Computed values

* Cd2SnPbAs4 in I-42m: GGA-PBEsol B0 52 GPa
* Al0.55Si0.45OxNy glass (N/(N+O) = 0.42): r²SCAN+rVV10 (remark: a learned potential made the glass) harmonic specific heat at 500 K 0.987 J/g·K, harmonic specific heat at 600 K 1.05 J/g·K
* MgCd4S5 in R3m, rhombohedral, electron transport: HSE06+SOC Seebeck coefficient S at T = 900 K and doping concentration 1e+18 cm⁻³ -430 μV K⁻¹, Seebeck coefficient S at T = 900 K and doping concentration 1e+19 cm⁻³ -237 μV K⁻¹, Seebeck coefficient S at T = 900 K and doping concentration 1e+20 cm⁻³ -81 μV K⁻¹
* WCo3In2 in P4/mmm: PET-OMat-S (machine-learned potential) lowest zone-center optical phonon frequency (negative if imaginary) 73.96 cm⁻¹